Within r2SCAN meta-GGA, monoclinic In5 Mg2 [#15] is found to have an In 5s electron count per atom (filled states) of 1.4, a normalized first moment of the occupied In 5s projected density of states about E_F of -4.89 eV, an In 5p electron count per atom (filled states) of 2.1 and a normalized first moment of the occupied In 5p projected density of states about E_F of -3.38 eV.
Within DD-RSH-CAM, a Li substitutional on Mg in orthorhombic Mg2 N3 V1 [#36] (remark: further charges may be stable) is found to have an E(-/0) - E_VBM of 0.88 eV and an E_CBM - E(-/0) of 2.87 eV.
Within r2SCAN meta-GGA, monoclinic Li3 Pu1 Sc2 Se6 [#12] is found to have a m_h* (∥ b) of 49 m₀.
orthorhombic C2 Ni1 W2 [#25] was studied in r2SCAN meta-GGA (remark: the magnetic order is undecided), where its largest local moment equals 0.71 μ_B, its μ_0M_s equals 0.07 T, its magnitude of the spin polarisation P at the Fermi energy equals 15 % and its energy gain of the FM state over the most stable alternative spin configuration equals 0.0 meV per magnetic atom.